Simulation summary

| formula | space group | method | isochoric specific heat at 298 K [J/(g K)] |
|---|---|---|---|
| InPO4 | Pnma, no. 62 | DFT (r2SCAN) | 0.471 |
| silver copper vanadium oxide AgCuVO4 | I-4, no. 82 | DFT (r2SCAN) | 0.476 |
| lanthanum zinc selenide La2ZnSe4 | Fd-3m, no. 227 | r²SCAN+rVV10 | 0.257 |